Simulation summary

When MgFe2Pd9 (space group P4/mmm) is calculated with DFT (r2SCAN), the unit cell volume (12 atoms) is 175.7 Å³.